{"formula": "NbAsP", "sg": "C2/m", "xc": "PET-OMAD-S (machine-learned potential)", "unit cell volume (12 atoms) [Å³]": 201.8}
{"formula": "ZnNaAs", "sg": "P6̄m2", "xc": "GGA-PBEsol", "unit cell volume [Å³]": 67.26, "number of formula units Z": 1}
{"formula": "BiLiSr", "sg": "P6₃/mmc", "xc": "DFT-LDA", "unit cell volume (Z = 2) [Å³]": 164.9, "volume per atom [Å³]": 27.48}
{"formula": "Ba2LaVO6", "sg": "Fm-3m", "xc": "GGA-PBEsol", "unit cell volume [Å³]": 596.9, "number of atoms in the cell": 40, "volume per atom [Å³]": 14.92}
{"formula": "InSn2Se4", "sg": "I-42d", "xc": "r²SCAN", "unit cell volume (Z = 4) [Å³]": 804.5}
{"formula": "GaSc₃", "sg": "I4/mmm", "xc": "AM05", "unit cell volume [Å³]": 163.3, "number of formula units Z": 2}
{"formula": "Al₃PAs₂", "sg": "P3m1", "xc": "r²SCAN", "unit cell volume [Å³]": 132.2, "number of formula units Z": 1}
{"formula": "AuScGe", "sg": "F4̄3m", "xc": "GGA-PBEsol", "unit cell volume [Å³]": 237.8, "number of atoms in the cell": 12, "volume per atom [Å³]": 19.82}
{"formula": "Hf₃Co₂Si₄", "sg": "C2/m", "xc": "PET-OMat-S (machine-learned potential)", "unit cell volume [Å³]": 271.0, "number of formula units Z": 2, "volume per atom [Å³]": 15.05}
{"formula": "Zr₄RbN₅", "sg": "R3̄m", "xc": "r2SCAN+rVV10", "unit cell volume (hexagonal axes) [Å³]": 407.4, "number of atoms in the cell": 30}
{"formula": "LiCuAl2Se4", "sg": "I-42m", "xc": "HSE", "unit cell volume [Å³]": 356.7, "number of formula units Z": 2}
{"formula": "Ru₂ThGe₂", "sg": "I4/mmm", "xc": "GGA-PBEsol", "unit cell volume (Z = 2) [Å³]": 178.5}
{"formula": "ordered Cs₀.₂₅K₀.₇₅HgSb", "sg": "P2/m", "xc": "GGA-PBE", "unit cell volume (12 atoms) [Å³]": 456.0}
{"formula": "Hg₆Cs₂S₇", "sg": "P4₂nm", "xc": "GGA-PBE", "unit cell volume [Å³]": 874.8, "number of formula units Z": 2}
{"formula": "CoV₁₅", "sg": "Cmmm", "xc": "SevenNet-0 (machine-learned potential)", "remark": "doubtful: it relaxed to a cell whose proportions differ from the given one's by over 8%", "unit cell volume (Z = 2) [Å³]": 423.6, "volume per atom [Å³]": 13.24}
{"formula": "SrZrN2", "sg": "P4/nmm", "xc": "PET-OMat-S (machine-learned potential)", "unit cell volume (Z = 2) [Å³]": 137.9, "volume per atom [Å³]": 17.24}